Task: estimate the r2SCAN meta-GGA result for CsHS2O7 (P-1).
Answer: unit-cell volume 353.3 Å³ and number of formula units Z 2

Task: estimate the HSE06 hybrid DFT result for Mg$_{3}$SnS$_{4}$ (P4/mmm).
Answer: unit-cell volume (8 atoms) 156.9 Å³

Task: estimate the N12 result for Sr$_{3}$Sc$_{2}$O$_{5}$S (P4/mmm).
Answer: unit-cell volume (Z = 1) 175.0 Å³

Q: What does DFT (PBE) give for CaCuP (P6$_{3}$/mmc)?
A: The unit-cell volume (6 atoms) is 111.7 Å³.

Task: estimate the DFT (PBE) result for bcc Ta.
Answer: unit-cell volume (2 atoms) 36.68 Å³

Task: estimate the DFT-LDA result for Mg$_{4}$LaAl$_{3}$ (P4/mmm).
Answer: unit-cell volume 183.9 Å³ and number of formula units Z 1

Task: estimate the r2SCAN+rVV10 result for B2 NaCl (Pm-3m).
Answer: unit-cell volume (2 atoms) 40.54 Å³

Task: estimate the r2SCAN+U result for Ba$_{4}$Sr$_{5}$Mn$_{8}$TiO$_{27}$ (R3m).
Answer: unit-cell volume (hexagonal axes) 1760 Å³, number of formula units Z 3 and volume per atom 13.04 Å³

Task: estimate the PET-OMAD-S (machine-learned potential) result for ordered Nb$_{3}$In$_{0.5}$Ga$_{0.5}$ (Pm-3).
Answer: unit-cell volume 140.3 Å³ and number of atoms in the cell 8

Q: What does HSE06 hybrid DFT give for Ga$_{3}$Al$_{2}$P$_{2}$Sb$_{3}$ (R3m)?
A: The unit-cell volume (hexagonal axes) is 760.1 Å³ and the number of formula units Z is 3.

Task: estimate the r2SCAN meta-GGA result for Gd$_{3}$NSe$_{3}$ (Pnma).
Answer: unit-cell volume 669.5 Å³ and number of formula units Z 4

Task: estimate the DFT (PBE) result for high quartz (SiO$_{2}$).
Answer: unit-cell volume 126.2 Å³ and number of formula units Z 3

Task: estimate the DFT-LDA result for In$_{2}$GaP$_{3}$ (Imm2).
Answer: unit-cell volume (12 atoms) 276.7 Å³ and volume per atom 23.06 Å³

Q: What does r2SCAN meta-GGA give for ScMn$_{4}$Al$_{8}$ (I4/mmm)?
A: The unit-cell volume is 403.5 Å³, the number of formula units Z is 2 and the volume per atom is 15.52 Å³.

Q: What does PET-OMat-S+D3(BJ) (machine-learned potential) give for GaSi$_{2}$P (I-42d)?
A: The unit-cell volume is 315.7 Å³, the number of formula units Z is 4 and the volume per atom is 19.73 Å³.

Q: What does DFT (PBEsol) give for TiWO4 (I-4m2)?
A: The unit-cell volume (12 atoms) is 129.7 Å³.